Computed values

| Compound | Symmetry | Case | Method | Remark | Result |
|---|---|---|---|---|---|
| Rb2KBiF6 | Fm-3m, #225 | hole-type charge carriers | HSE06+SOC | - | 900 K Seebeck coefficient when doped to 1e+18 carriers per cubic centimeter 786 uV/K; 900 K Seebeck coefficient when doped to 1e+19 carriers per cubic centimeter 588 uV/K; 900 K Seebeck coefficient when doped to 1e+20 carriers per cubic centimeter 389 uV/K; 900 K Seebeck coefficient when doped to 1e+21 carriers per cubic centimeter 185 uV/K |
| ThGeTe | I4/mmm | electrons | HSE06+SOC | - | 900 K Seebeck coefficient when doped to 1e+20 carriers per cubic centimeter -15 uV/K; 900 K Seebeck coefficient when doped to 1e+21 carriers per cubic centimeter -49 uV/K |
| Y2TeS2 | Immm, #71 | n-type carriers | r2SCAN+SOC | - | 900 K Seebeck coefficient when doped to 1e+18 carriers per cubic centimeter -707 uV/K; 900 K Seebeck coefficient when doped to 1e+19 carriers per cubic centimeter -509 uV/K; 900 K Seebeck coefficient when doped to 1e+20 carriers per cubic centimeter -315 uV/K; 900 K Seebeck coefficient when doped to 1e+21 carriers per cubic centimeter -144 uV/K |
| Cu2CdSnTe3S | Cm, #8 | n-type carriers | HSE06+SOC | - | 900 K Seebeck coefficient when doped to 1e+18 carriers per cubic centimeter -331 uV/K; 900 K Seebeck coefficient when doped to 1e+19 carriers per cubic centimeter -299 uV/K; 900 K Seebeck coefficient when doped to 1e+20 carriers per cubic centimeter -140 uV/K |
| C14H28N2O12Zn | P-1, #2 | n-type carriers | HSE06+SOC | The electrons are so heavy that they may hop rather than move in bands, which the calculation assumes | 900 K Seebeck coefficient when doped to 1e+18 carriers per cubic centimeter -711 uV/K; 900 K Seebeck coefficient when doped to 1e+19 carriers per cubic centimeter -512 uV/K; 900 K Seebeck coefficient when doped to 1e+20 carriers per cubic centimeter -312 uV/K; 900 K Seebeck coefficient when doped to 1e+21 carriers per cubic centimeter -93 uV/K |
| cubic Na3Bi | - | hole-type charge carriers | r2SCAN+SOC | The undoped crystal's own electrons and holes change the coefficient by 10 μV/K or more up to 10¹⁹ per cm³ at 300 K, up to 10²⁰ at 600 K and up to 10²⁰ at 900 K, and the second set's often at heavier doping and lower temperature too. Those values, of which some even have their sign reversed, hang on the gap, and on giving electrons and holes the same relaxation time. r2SCAN can close a real gap. HSE06 gives these bands no gap | 900 K Seebeck coefficient when doped to 1e+18 carriers per cubic centimeter -79 uV/K; 900 K Seebeck coefficient when doped to 1e+19 carriers per cubic centimeter -42 uV/K; 900 K Seebeck coefficient when doped to 1e+20 carriers per cubic centimeter 191 uV/K; 900 K Seebeck coefficient when doped to 1e+21 carriers per cubic centimeter 127 uV/K |
| Ag2ZnO4 | I41/a, #88 | n-type carriers | r2SCAN+SOC | The undoped crystal's own electrons and holes change the coefficient by 10 μV/K or more up to 10¹⁹ per cm³ at 900 K, and the second set's often at heavier doping and lower temperature too. Those values hang on the gap, and on giving electrons and holes the same relaxation time. r2SCAN usually makes a gap too narrow. HSE06 gives these bands a gap of 2.18 eV | 900 K Seebeck coefficient when doped to 1e+18 carriers per cubic centimeter -205 uV/K; 900 K Seebeck coefficient when doped to 1e+19 carriers per cubic centimeter -532 uV/K; 900 K Seebeck coefficient when doped to 1e+20 carriers per cubic centimeter -417 uV/K; 900 K Seebeck coefficient when doped to 1e+21 carriers per cubic centimeter -219 uV/K |
| Li8TaNb7O24 | R3, #146 | hole-type charge carriers | r2SCAN+SOC | - | 900 K Seebeck coefficient when doped to 1e+18 carriers per cubic centimeter 919 uV/K; 900 K Seebeck coefficient when doped to 1e+19 carriers per cubic centimeter 721 uV/K; 900 K Seebeck coefficient when doped to 1e+20 carriers per cubic centimeter 523 uV/K; 900 K Seebeck coefficient when doped to 1e+21 carriers per cubic centimeter 327 uV/K |
| Ag2HgGeSeS3 | Cm, #8 | hole-type charge carriers | HSE06+SOC | - | 900 K Seebeck coefficient when doped to 1e+18 carriers per cubic centimeter 690 uV/K; 900 K Seebeck coefficient when doped to 1e+19 carriers per cubic centimeter 554 uV/K; 900 K Seebeck coefficient when doped to 1e+20 carriers per cubic centimeter 358 uV/K; 900 K Seebeck coefficient when doped to 1e+21 carriers per cubic centimeter 170 uV/K |
| monoclinic K2SnCl6 | - | n-type carriers | HSE06+SOC | - | 900 K Seebeck coefficient when doped to 1e+18 carriers per cubic centimeter -584 uV/K; 900 K Seebeck coefficient when doped to 1e+19 carriers per cubic centimeter -387 uV/K; 900 K Seebeck coefficient when doped to 1e+20 carriers per cubic centimeter -199 uV/K; 900 K Seebeck coefficient when doped to 1e+21 carriers per cubic centimeter -52 uV/K |
| KGaH4 | Pnma, #62 | n-type carriers | HSE06+SOC | - | 900 K Seebeck coefficient when doped to 1e+18 carriers per cubic centimeter -760 uV/K; 900 K Seebeck coefficient when doped to 1e+19 carriers per cubic centimeter -562 uV/K; 900 K Seebeck coefficient when doped to 1e+20 carriers per cubic centimeter -364 uV/K; 900 K Seebeck coefficient when doped to 1e+21 carriers per cubic centimeter -168 uV/K |
| B2S2O9 | C2, #5 | n-type carriers | r2SCAN+SOC | - | 900 K Seebeck coefficient when doped to 1e+18 carriers per cubic centimeter -582 uV/K; 900 K Seebeck coefficient when doped to 1e+19 carriers per cubic centimeter -385 uV/K; 900 K Seebeck coefficient when doped to 1e+20 carriers per cubic centimeter -196 uV/K; 900 K Seebeck coefficient when doped to 1e+21 carriers per cubic centimeter -52 uV/K |
| BaCaSi | P4/nmm, #129 | n-type carriers | r2SCAN+SOC | The undoped crystal's own electrons and holes change the coefficient by 10 μV/K or more up to 10¹⁸ per cm³ at 300 K, up to 10¹⁹ at 600 K and up to 10¹⁹ at 900 K, and the second set's often at heavier doping and lower temperature too. Those values hang on the gap, and on giving electrons and holes the same relaxation time. r2SCAN usually makes a gap too narrow. HSE06 gives these bands a gap of 0.44 eV | 900 K Seebeck coefficient when doped to 1e+18 carriers per cubic centimeter -103 uV/K; 900 K Seebeck coefficient when doped to 1e+19 carriers per cubic centimeter -124 uV/K; 900 K Seebeck coefficient when doped to 1e+20 carriers per cubic centimeter -128 uV/K |
| Ba5Au2O8 | I4/mmm, #139 | n-type carriers | HSE06+SOC | - | 900 K Seebeck coefficient when doped to 1e+18 carriers per cubic centimeter -574 uV/K; 900 K Seebeck coefficient when doped to 1e+19 carriers per cubic centimeter -377 uV/K; 900 K Seebeck coefficient when doped to 1e+20 carriers per cubic centimeter -191 uV/K; 900 K Seebeck coefficient when doped to 1e+21 carriers per cubic centimeter -51 uV/K |
| cubic SrTiO3 | Pm-3m, #221 | hole-type charge carriers | r2SCAN+SOC | - | 900 K Seebeck coefficient when doped to 1e+18 carriers per cubic centimeter 845 uV/K; 900 K Seebeck coefficient when doped to 1e+19 carriers per cubic centimeter 647 uV/K; 900 K Seebeck coefficient when doped to 1e+20 carriers per cubic centimeter 449 uV/K; 900 K Seebeck coefficient when doped to 1e+21 carriers per cubic centimeter 252 uV/K |
| BaInAsO | Pmc21 | electrons | HSE06+SOC | - | 900 K Seebeck coefficient when doped to 1e+18 carriers per cubic centimeter -492 uV/K; 900 K Seebeck coefficient when doped to 1e+19 carriers per cubic centimeter -300 uV/K; 900 K Seebeck coefficient when doped to 1e+20 carriers per cubic centimeter -132 uV/K |